First-principles data

- amorphous Si₄N₂O₅, F incorporated on the N site: HSE (remark: this method failed its lab check in oxides; a learned potential made the glass; HSE06 spreads holes too much in silica) standard deviation over sites of the +2/0 transition level above the valence band edge 0.59 eV
- amorphous Al₂MgO₄, B incorporated on the Al site: HSE (remark: this method failed its lab check; a learned potential made the glass; the carrier often lies away from the defect) standard deviation over sites of the +1/0 transition level above the valence band edge 0.19 eV
- amorphous Si2N2O, interstitial Mg: HSE (remark: this method failed its lab check in oxides; a learned potential made the glass) standard deviation over sites of the +2/0 transition level above the valence band edge 0.33 eV
- amorphous HfO₂, Ir incorporated on the Hf site: HSE (remark: this method failed its lab check; a learned potential made the glass) standard deviation over sites of the +1/0 transition level above the valence band edge 0.15 eV, standard deviation over sites of the 0/-1 transition level above the valence band edge 0.26 eV, standard deviation over sites of the -1/-2 transition level above the valence band edge 0.75 eV, standard deviation over sites of the -2/-3 transition level above the valence band edge 0.38 eV, standard deviation over sites of the -1/-3 transition level above the valence band edge 0.54 eV
- amorphous Hf₂Si₂N₂O₅, S incorporated on the O site: HSE (remark: this method failed its lab check in oxides; a learned potential made the glass) standard deviation over sites of the +2/+1 transition level above the valence band edge 0.62 eV, standard deviation over sites of the +1/0 transition level above the valence band edge 0.43 eV
- amorphous La₂Si₂O₇, Yb incorporated on the La site: HSE (remark: this method failed its lab check; a learned potential made the glass) standard deviation over sites of the 0/-1 transition level above the valence band edge 0.27 eV
- amorphous ZrSiO₄, Ti incorporated on the Zr site: HSE (remark: this method failed its lab check; a learned potential made the glass; the carrier often lies away from the defect) standard deviation over sites of the -1/-2 transition level above the valence band edge 0.21 eV
- amorphous AlN, As incorporated on the Al site: HSE (remark: this method failed its lab check in oxides; a learned potential made the glass) standard deviation over sites of the +2/+1 transition level above the valence band edge 0.46 eV, standard deviation over sites of the +1/0 transition level above the valence band edge 0.48 eV, standard deviation over sites of the 0/-1 transition level above the valence band edge 0.28 eV, standard deviation over sites of the +2/0 transition level above the valence band edge 0.44 eV